DFT results

Co21Zr2B6 (Fm-3m, no. 225)
functional: DFT (r2SCAN)
volumetric mass density: 8.42 g/cc
E_hull (compound itself excluded from the hull): 55 meV per atom
E_coh: 5.30 eV atom⁻¹
density of states at the Fermi level: 0.97 per eV per atom

InGaAl2O6 (C2/c)
functional: DFT (r2SCAN)
volumetric mass density: 4.79 g/cc
E_hull (compound itself excluded from the hull): 104 meV per atom
E_coh: 5.48 eV atom⁻¹

Sr2MnZn2As2O2 (I4/mmm)
functional: DFT (r2SCAN)
volumetric mass density: 5.67 g/cc
E_hull (compound itself excluded from the hull): 10 meV per atom
E_coh: 3.92 eV atom⁻¹
density of states at the Fermi level: 0.06 per eV per atom

UFrSe3 (Pm-3m, no. 221)
functional: r2SCAN+rVV10
volumetric mass density: 7.08 g/cc
formation energy with SOC: -1.466 eV atom⁻¹

ZnCd2CaS4 (R3m, no. 160)
functional: hybrid DFT (HSE06)
volumetric mass density: 3.755 g/cc
average nearest-neighbor distance: 2.491 Å
unit cell dimension a: 4.134 Å
unit-cell edge length c: 41.11 Å
average S-site bond length (4 nearest neighbors): 2.547 Å

amorphous Ni59Zr34Cu7 (at.%)
functional: DFT (r2SCAN)
remark: a learned potential made the glass
gravimetric density: 8.030 g/cc
formation energy E_f: -0.306 eV atom⁻¹

GaZnMn6Nb4 (P-3m1, no. 164)
functional: DFT (r2SCAN)
volumetric mass density: 7.82 g/cc
E_hull (compound itself excluded from the hull): 21 meV per atom
E_coh: 4.25 eV atom⁻¹
density of states at the Fermi level: 0.63 per eV per atom

CrTiGe (P-62m, no. 189)
functional: DFT (r2SCAN)
volumetric mass density: 6.34 g/cc
E_coh: 4.46 eV atom⁻¹
density of states at the Fermi level: 0.422 per eV per atom

amorphous In2O3–GeO2–WO3 (34.2 mol% In2O3, 38.9 mol% GeO2, 26.8 mol% WO3)
functional: r2SCAN+rVV10
remark: a learned potential made the glass
gravimetric density: 6.240 g/cc
E-modulus: 81.3 GPa
mean cation coordination number: 5.27
average bond distance: 2.003 Å
formation energy E_f: -1.91 eV atom⁻¹

U2N2S (P-3m1)
functional: DFT (r2SCAN)
volumetric mass density: 10.5 g/cc

SnPd5Ni2 (P4/mmm, no. 123)
functional: DFT (r2SCAN)
volumetric mass density: 11.00 g/cc
E_coh: 4.34 eV atom⁻¹

amorphous Fe76B14Zr10
functional: DFT (r2SCAN)
remark: a learned potential made the glass
gravimetric density: 7.327 g/cc
formation energy E_f: 0.023 eV atom⁻¹

amorphous SiO2–Li2O (88.3 mol% SiO2, 11.7 mol% Li2O)
functional: r2SCAN+rVV10
remark: a learned potential made the glass
specific mass: 2.29 g/cc

Sn2GeSi (R3m)
functional: DFT (r2SCAN)
volumetric mass density: 5.03 g/cc
E_hull (compound itself excluded from the hull): 76 meV per atom
E_coh: 3.69 eV atom⁻¹

Ir2OsCo3 (P-62m, no. 189)
functional: DFT (r2SCAN)
volumetric mass density: 16.40 g/cc
E_coh: 6.02 eV atom⁻¹
density of states at the Fermi level: 0.72 per eV per atom

Zr5Al3 (I4/mcm)
functional: DFT (r2SCAN)
volumetric mass density: 5.38 g/cc
E_hull (compound itself excluded from the hull): 23 meV per atom
E_coh: 5.33 eV atom⁻¹
density of states at the Fermi level: 0.64 per eV per atom
experiment: Zr5Al3 (phase not stated): density = 5.392 g/cm³ (X-ray density)